Calculated properties

## C5H7ClNO4PZn in P21/c
r2SCAN+rVV10 results
electron mass within layers: 21 m_e
electron density of states mass: 15 m_e
effective density of conduction states at 300 K: 1.5e+21 per cm³
distance to the next conduction band: 0.00 eV
hole mass: 9.2 m_e
hole mass within layers: 11 m_e

## MoAg2TlBr8 in P-1
r2SCAN+U+rVV10 results
electron mass within layers: 1.8 m_e
electron density of states mass: 2.0 m_e
effective density of conduction states at 300 K: 7e+19 per cm³
distance to the next conduction band of its spin: 0.27 eV
hole mass: 2.9 m_e
hole mass within layers: 2.5 m_e

## VMnI4 in P2/m
r2SCAN+U+rVV10 results
electron mass within layers: 1.2 m_e
electron density of states mass: 5.0 m_e
effective density of conduction states at 300 K: 2.8e+20 per cm³
distance to the next conduction band of its spin: 0.05 eV
hole mass: 4.0 m_e
hole mass within layers: 2.9 m_e

## C4H10CuIN2 in C2/m
r2SCAN+rVV10 results
electron mass within layers: 0.84 m_e
electron density of states mass: 0.71 m_e
effective density of conduction states at 300 K: 1.5e+19 per cm³
distance to the next conduction band: 1.08 eV
hole mass: 3.1 m_e
hole mass within layers: 2.1 m_e

## C15H10CdO6 in P2/c
r2SCAN+rVV10 results
electron mass within layers: 8.4 m_e
electron density of states mass: 5.3 m_e
effective density of conduction states at 300 K: 3e+20 per cm³
distance to the next conduction band: 0.16 eV
hole mass: 2.6 m_e
hole mass within layers: 3.4 m_e

## UIrS4 in P2/m
r2SCAN+rVV10 results
electron mass within layers: 7.5 m_e
electron density of states mass: 14 m_e
effective density of conduction states at 300 K: 1.3e+21 per cm³
distance to the next conduction band of its spin: 0.06 eV
hole mass: 24 m_e
hole mass within layers: 17 m_e

## IrAt3 in C2/m
r2SCAN+rVV10 results
electron mass within layers: 0.98 m_e
electron density of states mass: 1.1 m_e
effective density of conduction states at 300 K: 3.1e+19 per cm³
distance to the next conduction band: 0.17 eV
hole mass: 1.9 m_e
hole mass within layers: 1.9 m_e

## CuSeO3 in P21/m
r2SCAN+rVV10 results
electron mass within layers: 2.3 m_e
electron density of states mass: 4.0 m_e
effective density of conduction states at 300 K: 2e+20 per cm³
distance to the next conduction band of its spin: 0.15 eV
hole mass: 6.1 m_e
hole mass within layers: 4.1 m_e